r2SCAN+rVV10 predicts that Te2SO7 in Pmn21, #31 has a formation enthalpy of -1.25 eV per atom. MACE-MPA-0 (machine-learned potential) predicts that ZrNi2Si2 in I4/mmm, #139 has a formation enthalpy of -0.83 eV per atom. r2SCAN gives Zr2RuSi2 in C2/m a formation enthalpy of -0.97 eV per atom. r2SCAN+rVV10 gives LiC3O3N3H3Cl in R3m, #160 a formation enthalpy of -0.92 eV per atom. r2SCAN+rVV10 predicts that Cs2Se5 in P212121 has a formation enthalpy of -0.75 eV per atom. r2SCAN predicts that Bi2HgIrO8 in Cmmm, #65 has a formation enthalpy of -0.79 eV per atom. r2SCAN predicts that Cs2Mg5Sn3 in I4/mmm, #139 has a formation enthalpy of -0.28 eV per atom. r2SCAN gives ordered In0.5Al0.5As in R3m, #160 a formation enthalpy of -0.48 eV per atom. PBEsol predicts that Sr4Al5Sn in Amm2, #38 has a formation enthalpy of -0.27 eV per atom. r2SCAN+rVV10 gives AcCl3 in P63/m a formation enthalpy of -2.96 eV per atom. r2SCAN predicts that YSb5O12 in R-3m, #166 has a formation enthalpy of -1.84 eV per atom. r2SCAN+rVV10 predicts that a chemically disordered alloy of (VxRu1−x)2O5 (x = 0.625) in Pmmn, #59 has a formation enthalpy of -1.87 eV per atom. r2SCAN+rVV10 predicts that FrBiSe2 in R-3m has a formation enthalpy of -0.88 eV per atom. r2SCAN predicts that CsSrTaO4 in P21/m, #11 has a formation enthalpy of -2.87 eV per atom. r2SCAN predicts that Hf4ZrN4 in I4/m, #87 has a formation enthalpy of -1.72 eV per atom. LDA predicts that ScCuGa2 in Cmcm, #63 (remark: doubtful: it includes the strain energy of another functional's geometry) has a formation enthalpy of -0.53 eV per atom. r2SCAN+D4 gives ordered Cd0.8Zn0.2S in R3m, #160 (remark: doubtful: it includes the strain energy of another functional's geometry) a formation enthalpy of -0.87 eV per atom. r2SCAN gives Pd6AuSb2 in C2/m, #12 a formation enthalpy of -0.32 eV per atom. LDA predicts that CaMgSb in I4/mmm, #139 has a formation enthalpy of -0.81 eV per atom. r2SCAN gives LuMgAlO4 in Pnma, #62 a formation enthalpy of -3.36 eV per atom. r2SCAN gives Sr2Pd2Pt in C2/c a formation enthalpy of -0.69 eV per atom. r2SCAN predicts that NaLiCuOF2 in P21/c, #14 has a formation enthalpy of -2.24 eV per atom. r2SCAN gives Ba2Ag2S3O in Fmmm a formation enthalpy of -1.26 eV per atom. r2SCAN+U gives Ba4SrPu3O12 in C2/m a formation enthalpy of -3.23 eV per atom. HSE06 predicts that CoMg2In2 in P4/mmm, #123 has a formation enthalpy of 0.22 eV per atom. r2SCAN+rVV10 predicts that MgBe4Se5 in P21, #4 has a formation enthalpy of -1.01 eV per atom. r2SCAN+U+rVV10 predicts that RbTlMn2Br6 in C2/c, #15 has a formation enthalpy of -1.28 eV per atom. r2SCAN predicts that Cu15AuAl4 in P4/mmm, #123 has a formation enthalpy of -0.16 eV per atom. r2SCAN gives MgScCo4 in F-43m, #216 a formation enthalpy of -0.19 eV per atom. PBEsol predicts that Ag2AsOF5 in Imm2 has a formation enthalpy of -1.44 eV per atom. r2SCAN predicts that YMgCuZn in F-43m, #216 has a formation enthalpy of -0.27 eV per atom. r2SCAN gives La2PtCuGe2 in P-6m2, #187 a formation enthalpy of -0.96 eV per atom.